Rh2BiAs in Pmn21 | DFT (PBEsol) | magnetic moment per atom: 0.00 μB per atom
BiTh2ON in Cmme | r2SCAN+rVV10 | magnetic moment per atom: 0.00 μB per atom
La2O2(CO3) in Ama2 | DFT (PBE) | magnetic moment per atom: 0.00 μB per atom
LiCuMn2O8(O2) in P1 | DFT (PBE) | magnetic moment per atom: 0.14 μB per atom
ordered Hf0.5Zr0.5I2 in Pm | hybrid DFT (HSE06) | magnetic moment per atom: 0.00 μB per atom
Na2S in P-62m | DFT (PBE) | magnetic moment per atom: 0.00 μB per atom
LiZn2InSe4 in P-42m | DFT (r2SCAN) | magnetic moment per atom: 0.00 μB per atom
Cs3K3Gd2Cl12 in P1 | r2SCAN+rVV10 (remark: the magnetic order is undecided) | magnetic moment per atom: 0.70 μB per atom